First-principles data

Within HSE12, CS2 (P42/mnm, No. 136) (remark: doubtful) is found to have a direction-averaged hole mass m_h (harmonic mean) of 1.095 m0. RbRhTe2 (R-3m, No. 166) was studied in r2SCAN (remark: doubtful), where its direction-averaged hole mass m_h (harmonic mean) equals 0.652 m0. Within r2SCAN, Ga2In3P2Sb3 (C2, No. 5) is found to have a direction-averaged hole mass m_h (harmonic mean) of 0.084 m0. ScBiSb2Te6 (R3m) was studied in r2SCAN+rVV10, where its direction-averaged hole mass m_h (harmonic mean) equals 0.265 m0.